{"formula": "YScB4", "sg": "P6/mmm, no. 191", "xc": "r²SCAN", "L* (CIELAB colour)": 66, "a* coordinate in CIELAB color space": 4, "yellowness (b*)": -2, "chroma C*": 4}
{"formula": "YPtIn6", "sg": "P4/mmm, no. 123", "xc": "r²SCAN", "L* (CIELAB colour)": 84, "a* coordinate in CIELAB color space": 1, "yellowness (b*)": -2, "chroma C*": 2}
{"formula": "La2TiPd9", "sg": "P4/mmm, no. 123", "xc": "r²SCAN", "L* (CIELAB colour)": 77, "a* coordinate in CIELAB color space": 1, "yellowness (b*)": -2, "chroma C*": 2}
{"formula": "CuNi3Se8", "sg": "C2/m, no. 12", "xc": "r²SCAN", "L* (CIELAB colour)": 83, "a* coordinate in CIELAB color space": -2, "yellowness (b*)": 5, "chroma C*": 5}
{"formula": "Sc3In2Se6", "sg": "C2/m, no. 12", "xc": "r²SCAN+rVV10", "L* (CIELAB colour)": 64, "a* coordinate in CIELAB color space": 0.00, "yellowness (b*)": -8, "chroma C*": 8}
{"formula": "ThRu2Ge2", "sg": "I4/mmm, no. 139", "xc": "r²SCAN", "L* (CIELAB colour)": 72, "a* coordinate in CIELAB color space": 0.00, "yellowness (b*)": 2, "chroma C*": 2}
{"formula": "Ti6ZnIn", "sg": "P4/mmm, no. 123", "xc": "r²SCAN", "L* (CIELAB colour)": 79, "a* coordinate in CIELAB color space": 3, "yellowness (b*)": 4, "chroma C*": 5}
{"formula": "AuIn2Ga2", "sg": "P4/mbm", "xc": "r²SCAN", "L* (CIELAB colour)": 93, "a* coordinate in CIELAB color space": 0.00, "yellowness (b*)": 0.00, "chroma C*": 0.00}
{"formula": "Cu6GaO8", "sg": "Fm-3m, no. 225", "xc": "r²SCAN", "L* (CIELAB colour)": 52, "a* coordinate in CIELAB color space": -3, "yellowness (b*)": -11, "chroma C*": 12}
{"formula": "Ag5Br4F2", "sg": "C2/m, no. 12", "xc": "r²SCAN+rVV10", "L* (CIELAB colour)": 38, "a* coordinate in CIELAB color space": -3, "yellowness (b*)": -7, "chroma C*": 8}
{"formula": "Pt3Cu2Ga", "sg": "Cmmm, no. 65", "xc": "r²SCAN", "L* (CIELAB colour)": 79, "a* coordinate in CIELAB color space": 3, "yellowness (b*)": 1, "chroma C*": 3}
{"formula": "Ti2Ni2Cu2GaAl", "sg": "P-4m2, no. 115", "xc": "r²SCAN", "L* (CIELAB colour)": 72, "a* coordinate in CIELAB color space": -3, "yellowness (b*)": 0.00, "chroma C*": 3}